Cr<sub>3</sub>Ni<sub>12</sub>Ga (space group P4/mmm); r2SCAN meta-GGA; magnetic moment: 0.36 μB per atom